Calculated properties

formula  symmetry  measured  theory  remark  result
SrAg2SiSeS3  P1  -  DFT-r2SCAN  -  maximum phonon frequency 536 cm⁻¹; zone-center wavenumber ν_LO of the highest longitudinal mode 536 cm⁻¹; average phonon wavenumber 182 cm⁻¹; Debye temperature from the mean phonon frequency 350 K; widest phononic band gap 100 cm⁻¹; vibrational zero-point energy 33.9 meV/atom
CaGeF6  R-3, rhombohedral  -  DFT-r2SCAN  -  maximum phonon frequency 684 cm⁻¹; zone-center wavenumber ν_LO of the highest longitudinal mode 684 cm⁻¹; average phonon wavenumber 308 cm⁻¹; Debye temperature from the mean phonon frequency 591 K; widest phononic band gap 80 cm⁻¹; vibrational zero-point energy 57.3 meV/atom
Sn3GeO8  Immm  -  DFT-r2SCAN  -  maximum phonon frequency 812 cm⁻¹; average phonon wavenumber 397 cm⁻¹; Debye temperature from the mean phonon frequency 762 K; widest phononic band gap 23 cm⁻¹; vibrational zero-point energy 73.9 meV/atom; specific heat at constant volume at 298 K 0.391 J/g·K
pyrite-type CdS2  Pa-3  -  DFT-r2SCAN  -  maximum phonon frequency 498 cm⁻¹; average phonon wavenumber 193 cm⁻¹; Debye temperature from the mean phonon frequency 370 K; widest phononic band gap 244 cm⁻¹; vibrational zero-point energy 35.9 meV/atom; specific heat at constant volume at 298 K 0.386 J/g·K
SrCa2BiN  P4/mmm, tetragonal  -  r2SCAN+rVV10  -  maximum phonon frequency 465 cm⁻¹; zone-center wavenumber ν_LO of the highest longitudinal mode 407 cm⁻¹; average phonon wavenumber 177 cm⁻¹; Debye temperature from the mean phonon frequency 340 K; widest phononic band gap 0 cm⁻¹; vibrational zero-point energy 33.0 meV/atom
RbV5S8  Cm, monoclinic  -  DFT-r2SCAN  may be too low, without LO-TO splitting  maximum phonon frequency 410 cm⁻¹
Cr2ZrO8  P-3m1, trigonal  -  r2SCAN+rVV10  has imaginary modes  maximum phonon frequency 1098 cm⁻¹; zone-center wavenumber ν_LO of the highest longitudinal mode 1096 cm⁻¹
SrAg2O4  I4_1/a, tetragonal  -  DFT-r2SCAN  -  maximum phonon frequency 646 cm⁻¹; zone-center wavenumber ν_LO of the highest longitudinal mode 646 cm⁻¹; average phonon wavenumber 318 cm⁻¹; Debye temperature from the mean phonon frequency 611 K; widest phononic band gap 77 cm⁻¹; vibrational zero-point energy 59.2 meV/atom
Ca2AgRuO6  R3, rhombohedral  -  DFT-r2SCAN  may be too low, without LO-TO splitting  maximum phonon frequency 629 cm⁻¹
MnHC2O3  P2_1/c, monoclinic  -  DFT-r2SCAN  -  maximum phonon frequency 3637 cm⁻¹; zone-center wavenumber ν_LO of the highest longitudinal mode 3637 cm⁻¹; average phonon wavenumber 714 cm⁻¹; Debye temperature from the mean phonon frequency 1369 K; widest phononic band gap 1794 cm⁻¹; vibrational zero-point energy 132.7 meV/atom
VO2  C2/c, monoclinic  VO2 (phase not stated): Debye temperature = 700 K (powder, calorimetric, from heat capacity at 150 K, insulating phase)  r2SCAN+U  -  maximum phonon frequency 952 cm⁻¹; zone-center wavenumber ν_LO of the highest longitudinal mode 944 cm⁻¹; average phonon wavenumber 411 cm⁻¹; Debye temperature from the mean phonon frequency 789 K; widest phononic band gap 129 cm⁻¹; vibrational zero-point energy 76.5 meV/atom
BaSn  Cmcm, orthorhombic  -  DFT-r2SCAN  may be too low, without LO-TO splitting  maximum phonon frequency 139 cm⁻¹
Na3Ga(HPO4)(PO4)(OH)  C2/m, monoclinic  -  DFT-r2SCAN  -  maximum phonon frequency 3761 cm⁻¹; zone-center wavenumber ν_LO of the highest longitudinal mode 3761 cm⁻¹; average phonon wavenumber 580 cm⁻¹; Debye temperature from the mean phonon frequency 1113 K; widest phononic band gap 1581 cm⁻¹; vibrational zero-point energy 107.9 meV/atom
ScMn6Ge6  P6/mmm, hexagonal  -  DFT-r2SCAN  -  maximum phonon frequency 344 cm⁻¹; average phonon wavenumber 201 cm⁻¹; Debye temperature from the mean phonon frequency 386 K; widest phononic band gap 0 cm⁻¹; vibrational zero-point energy 37.5 meV/atom; specific heat at constant volume at 298 K 0.367 J/g·K
PbAs2O4  P2_1/c, monoclinic  -  DFT-r2SCAN  -  maximum phonon frequency 797 cm⁻¹; average phonon wavenumber 315 cm⁻¹; Debye temperature from the mean phonon frequency 604 K; widest phononic band gap 53 cm⁻¹; vibrational zero-point energy 58.6 meV/atom; specific heat at constant volume at 298 K 0.329 J/g·K
Gd4Zr3O12  P-1, triclinic  -  DFT-r2SCAN  -  maximum phonon frequency 716 cm⁻¹; zone-center wavenumber ν_LO of the highest longitudinal mode 714 cm⁻¹; average phonon wavenumber 325 cm⁻¹; Debye temperature from the mean phonon frequency 623 K; widest phononic band gap 26 cm⁻¹; vibrational zero-point energy 60.4 meV/atom
Sc3AsTe3  P2_1/m, monoclinic  -  r2SCAN+rVV10  may be too low, without LO-TO splitting  maximum phonon frequency 274 cm⁻¹
CaMgAu  Pnma, orthorhombic  -  DFT-r2SCAN  -  maximum phonon frequency 245 cm⁻¹; average phonon wavenumber 141 cm⁻¹; Debye temperature from the mean phonon frequency 270 K; widest phononic band gap 35 cm⁻¹; vibrational zero-point energy 26.2 meV/atom; specific heat at constant volume at 298 K 0.273 J/g·K
Ag2ScGaSe4  I-4  -  r2SCAN+rVV10  -  maximum phonon frequency 308 cm⁻¹; zone-center wavenumber ν_LO of the highest longitudinal mode 308 cm⁻¹; average phonon wavenumber 140 cm⁻¹; Debye temperature from the mean phonon frequency 268 K; widest phononic band gap 28 cm⁻¹; vibrational zero-point energy 26.0 meV/atom
V3Te  Pm-3n, cubic  -  DFT-r2SCAN  -  maximum phonon frequency 300 cm⁻¹; average phonon wavenumber 220 cm⁻¹; Debye temperature from the mean phonon frequency 422 K; widest phononic band gap 17 cm⁻¹; vibrational zero-point energy 40.9 meV/atom; specific heat at constant volume at 298 K 0.322 J/g·K
Ba4BiAsO  I4mm, tetragonal  -  r2SCAN+rVV10  -  maximum phonon frequency 360 cm⁻¹; zone-center wavenumber ν_LO of the highest longitudinal mode 297 cm⁻¹; average phonon wavenumber 108 cm⁻¹; Debye temperature from the mean phonon frequency 207 K; widest phononic band gap 62 cm⁻¹; vibrational zero-point energy 20.0 meV/atom
LaB2C2  P4/mbm  -  DFT-r2SCAN  -  maximum phonon frequency 1284 cm⁻¹; average phonon wavenumber 573 cm⁻¹; Debye temperature from the mean phonon frequency 1099 K; widest phononic band gap 98 cm⁻¹; vibrational zero-point energy 106.6 meV/atom; specific heat at constant volume at 298 K 0.388 J/g·K
YAcO2Se  P4mm, tetragonal  -  DFT-r2SCAN  -  maximum phonon frequency 608 cm⁻¹; zone-center wavenumber ν_LO of the highest longitudinal mode 515 cm⁻¹; average phonon wavenumber 235 cm⁻¹; Debye temperature from the mean phonon frequency 451 K; widest phononic band gap 21 cm⁻¹; vibrational zero-point energy 43.7 meV/atom
BaCaMgSbAs  Cmc2_1, orthorhombic  -  r2SCAN+rVV10  -  maximum phonon frequency 311 cm⁻¹; zone-center wavenumber ν_LO of the highest longitudinal mode 296 cm⁻¹; average phonon wavenumber 141 cm⁻¹; Debye temperature from the mean phonon frequency 270 K; widest phononic band gap 9 cm⁻¹; vibrational zero-point energy 26.2 meV/atom
SrRh4Si3  P4/mmm, tetragonal  -  DFT-r2SCAN  -  maximum phonon frequency 408 cm⁻¹; average phonon wavenumber 225 cm⁻¹; Debye temperature from the mean phonon frequency 432 K; widest phononic band gap 80 cm⁻¹; vibrational zero-point energy 41.9 meV/atom; specific heat at constant volume at 298 K 0.305 J/g·K
Ba2N  R-3m  -  r2SCAN+rVV10  -  maximum phonon frequency 349 cm⁻¹; average phonon wavenumber 133 cm⁻¹; Debye temperature from the mean phonon frequency 255 K; widest phononic band gap 25 cm⁻¹; vibrational zero-point energy 24.7 meV/atom; specific heat at constant volume at 298 K 0.247 J/g·K
Mg2Sn2As3P  C2, monoclinic  -  r2SCAN+rVV10  -  maximum phonon frequency 360 cm⁻¹; zone-center wavenumber ν_LO of the highest longitudinal mode 360 cm⁻¹; average phonon wavenumber 189 cm⁻¹; Debye temperature from the mean phonon frequency 363 K; widest phononic band gap 21 cm⁻¹; vibrational zero-point energy 35.2 meV/atom
Sr2GeO4  Fddd  -  DFT-r2SCAN  -  maximum phonon frequency 770 cm⁻¹; zone-center wavenumber ν_LO of the highest longitudinal mode 770 cm⁻¹; average phonon wavenumber 319 cm⁻¹; Debye temperature from the mean phonon frequency 612 K; widest phononic band gap 188 cm⁻¹; vibrational zero-point energy 59.3 meV/atom
Cu2ZnO4  I4_1/a, tetragonal  -  DFT-r2SCAN  -  maximum phonon frequency 672 cm⁻¹; zone-center wavenumber ν_LO of the highest longitudinal mode 663 cm⁻¹; average phonon wavenumber 360 cm⁻¹; Debye temperature from the mean phonon frequency 690 K; widest phononic band gap 118 cm⁻¹; vibrational zero-point energy 66.9 meV/atom
Ca4Sb2Te  I-42d, tetragonal  -  r2SCAN+rVV10  -  maximum phonon frequency 225 cm⁻¹; average phonon wavenumber 131 cm⁻¹; Debye temperature from the mean phonon frequency 252 K; widest phononic band gap 13 cm⁻¹; vibrational zero-point energy 24.4 meV/atom; specific heat at constant volume at 298 K 0.316 J/g·K
YSiF7  P2_1, monoclinic  -  DFT-r2SCAN  -  maximum phonon frequency 849 cm⁻¹; zone-center wavenumber ν_LO of the highest longitudinal mode 849 cm⁻¹; average phonon wavenumber 358 cm⁻¹; Debye temperature from the mean phonon frequency 687 K; widest phononic band gap 86 cm⁻¹; vibrational zero-point energy 66.6 meV/atom
Sm2OS2  P2_1/c, monoclinic  -  DFT-r2SCAN  -  maximum phonon frequency 506 cm⁻¹; average phonon wavenumber 220 cm⁻¹; Debye temperature from the mean phonon frequency 422 K; widest phononic band gap 64 cm⁻¹; vibrational zero-point energy 41.0 meV/atom; specific heat at constant volume at 298 K 0.293 J/g·K